Computed values

With r2SCAN, we obtain for Al₂PtPdLu₄ [Pmm2, #25] an electronic density of states near the Fermi level (within about 0.2 eV) of 0.783 states/eV per atom. With PBEsol, we obtain for TiGeSi [P4/mmm, #123] (lattice parameters set to WGeSi values) an electronic density of states near the Fermi level (within about 0.2 eV) of 0.842 states/eV per atom, a direction-averaged Drude plasma frequency of 5.518 eV, a ħω_p,ab of 5.727 eV, an intraband plasma energy for polarisation parallel to the c axis of 5.075 eV, a direction-averaged ρλ of 8.515 10⁻¹⁶ Ω m² and a product of resistivity and electron mean free path in the ab plane of 7.830 10⁻¹⁶ Ω m². Calculations on Ta2Se [P4/nmm] with rVV10 yield an electronic density of states near the Fermi level (within about 0.2 eV) of 0.710 states/eV per atom. With r2SCAN, we obtain for the (100) facet of chromium(III) phosphide [I4₁md, #109] (film thickness 10.5 Å) an electronic density of states near the Fermi level (within about 0.2 eV) of 0.560 states/eV per atom, a spin polarization ratio near the Fermi energy of 1.47 % and a maximum atom-resolved spin moment of 3.411 μB. With PBEsol, we obtain for Al₅NiPtRu₃ [P4mm, #99] an electronic density of states near the Fermi level (within about 0.2 eV) of 0.434 states/eV per atom. With vdW-DF3-opt1, we obtain for Cd₂Au₂ScY [P4/mmm, #123] (+3% biaxial strain parallel to (110)) an electronic density of states near the Fermi level (within about 0.2 eV) of 0.528 states/eV per atom. Calculations on PdNiIn4 [P4/mmm] with HSE12s+SOC yield an electronic density of states near the Fermi level (within about 0.2 eV) of 0.305 states/eV per atom. With LDA, we obtain for the (10-10) surface of YAuSi [P-62m] (18.0 Å film) an electronic density of states near the Fermi level (within about 0.2 eV) of 0.283 states/eV per atom. Calculations on Nb2PtCo3 [R-3m] (+2% uniaxial strain along [1-100]) with r2SCAN yield an electronic density of states near the Fermi level (within about 0.2 eV) of 1.420 states/eV per atom, an E_strained − E_unstrained of 5.119 meV/atom and a σ (uniaxial, tension positive) of 6.046 GPa. Calculations on AlPd₃ [Fm3̄m, #225] with BLYP yield an electronic density of states near the Fermi level (within about 0.2 eV) of 0.368 states/eV per atom and a Fermi-surface average of vF of 6.621 10⁵ m/s. With HSE06, we obtain for AlYLaMg [F4̄3m, #216] an electronic density of states near the Fermi level (within about 0.2 eV) of 0.452 states/eV per atom and a Fermi-surface average of vF of 4.263 10⁵ m/s. With r2SCAN+SOC, we obtain for the (10-10) surface of Hf2Zr3N4 [P-3m1] (11.1 Å film) an electronic density of states near the Fermi level (within about 0.2 eV) of 0.512 states/eV per atom. Calculations on Mn₂SrSb₂ [P3̄m1, #164] with MS0 (remark: not the ground state; doubtful: it relaxed to a cell whose proportions differ from the given one's by over 8%) yield an electronic density of states near the Fermi level (within about 0.2 eV) of 0.309 states/eV per atom, a spin polarization ratio near the Fermi energy of -58.16 % and a maximum atom-resolved spin moment of 4.403 μB. Calculations on the (001) facet of Cu₅Pt₄ [I4/mmm, #139] (film thickness 5.7 Å) with HSE06 yield an electronic density of states near the Fermi level (within about 0.2 eV) of 0.517 states/eV per atom. With r2SCAN+rVV10, we obtain for Ni3In [P63/mmc] (-1.6% uniaxial strain along [1-100]) an electronic density of states near the Fermi level (within about 0.2 eV) of 0.846 states/eV per atom, a spin polarization ratio near the Fermi energy of -61.34 %, a maximum atom-resolved spin moment of 0.338 μB, an E_strained − E_unstrained of 1.809 meV/atom and a σ (uniaxial, tension positive) of -2.911 GPa. With PBEsol, we obtain for Ru₃V [Pm3̄m, #221] (lattice parameters set to VCo₃ values) an electronic density of states near the Fermi level (within about 0.2 eV) of 0.799 states/eV per atom and a Fermi-surface average of vF of 6.211 10⁵ m/s. With LDA, we obtain for the (110) facet of FeWV₂ [Fm3̄m, #225] (film thickness 10.4 Å) an electronic density of states near the Fermi level (within about 0.2 eV) of 0.959 states/eV per atom, a spin polarization ratio near the Fermi energy of -5.12 % and a maximum atom-resolved spin moment of 1.257 μB. With HSE06, we obtain for Si₅C [I4̄m2, #119] (external pressure of 5 GPa) an electronic density of states near the Fermi level (within about 0.2 eV) of 0.015 states/eV per atom. Calculations on BiSn₂Sr₂ [Cmmm, #65] with r2SCAN+SOC yield an electronic density of states near the Fermi level (within about 0.2 eV) of 0.310 states/eV per atom. With PBEsol, we obtain for Zn₂Zr₃Hf [P4mm, #99] an electronic density of states near the Fermi level (within about 0.2 eV) of 1.023 states/eV per atom, a direction-averaged Drude plasma frequency of 4.107 eV, a ħω_p,ab of 4.496 eV, an intraband plasma energy for polarisation parallel to the c axis of 3.189 eV, a direction-averaged ρλ of 10.78 10⁻¹⁶ Ω m² and a product of resistivity and electron mean free path in the ab plane of 9.177 10⁻¹⁶ Ω m². With r2SCAN, we obtain for Ni₃IrLu₂ [R3̄m, #166] (lattice parameters set to Sc₂IrNi₃ values) an electronic density of states near the Fermi level (within about 0.2 eV) of 0.827 states/eV per atom. Calculations on A15 AuTa₃ [Pm3̄n, #223] with r2SCAN yield an electronic density of states near the Fermi level (within about 0.2 eV) of 1.387 states/eV per atom. Calculations on Mn₃VNb₂ [P4/mmm, #123] with HSE06 yield an electronic density of states near the Fermi level (within about 0.2 eV) of 0.227 states/eV per atom, a modulus of rigidity (Hill average) of 132.3 GPa, an E_Hill of 335.8 GPa, an elastic stiffness c11 of 496.9 GPa, an elastic stiffness c12 of 108.2 GPa and an elastic stiffness c13 of 117.8 GPa. Calculations on AlWO₄ [Cmmm, #65] with rSCAN yield an electronic density of states near the Fermi level (within about 0.2 eV) of 0.162 states/eV per atom. Calculations on Bi2Te3-type indium sesquitelluride (+2.25% [112̄0] uniaxial strain) with OFR2 yield an electronic density of states near the Fermi level (within about 0.2 eV) of 0.260 states/eV per atom. Calculations on L21 Ni₂MnSb with PBEsol yield an electronic density of states near the Fermi level (within about 0.2 eV) of 0.550 states/eV per atom, a Fermi-surface average of vF of 4.542 10⁵ m/s, a spin polarization ratio near the Fermi energy of -11.16 % and a maximum atom-resolved spin moment of 3.493 μB. Calculations on dicobalt silicide [Fm3̄m, #225] (-1% biaxial strain parallel to (001)) with HSE06 yield an electronic density of states near the Fermi level (within about 0.2 eV) of 0.210 states/eV per atom, a spin polarization ratio near the Fermi energy of 39.05 % and a maximum atom-resolved spin moment of 1.370 μB. With PBEsol, we obtain for Ni₃Pt₂Mo₃Mn₂ [P4/mmm, #123] (+2% biaxial strain parallel to (110), zero out-of-plane strain) an electronic density of states near the Fermi level (within about 0.2 eV) of 0.860 states/eV per atom, a spin polarization ratio near the Fermi energy of -6.11 %, an E_strained − E_unstrained of 15.35 meV/atom and a half-trace of the in-plane stress tensor (compression negative) of 8.809 GPa. Calculations on WNbTa₄ [C2/m, #12] (+1.6% biaxial strain parallel to (010)) with rev-vdW-DF2 yield an electronic density of states near the Fermi level (within about 0.2 eV) of 1.186 states/eV per atom, an E_strained − E_unstrained of 7.924 meV/atom and a half-trace of the in-plane stress tensor (compression negative) of 4.262 GPa. With v2-sregTM, we obtain for Ti₂Te₃ [R3̄, #148] (+3% biaxial strain parallel to (101̄0)) an electronic density of states near the Fermi level (within about 0.2 eV) of 0.797 states/eV per atom. With vdW-DF2, we obtain for a (100) slab of AlAg (thickness ≈ 9 Å, indexed as {110} in the underlying cubic cell, Sn substituted for the outermost Al) (remark: doubtful) an electronic density of states near the Fermi level (within about 0.2 eV) of 0.340 states/eV per atom. Calculations on SnMn [P2₁3, #198] (lattice parameters set to MnGe values) with MS1 yield an electronic density of states near the Fermi level (within about 0.2 eV) of 0.367 states/eV per atom, a spin polarization ratio near the Fermi energy of -49.23 % and a maximum atom-resolved spin moment of 2.279 μB.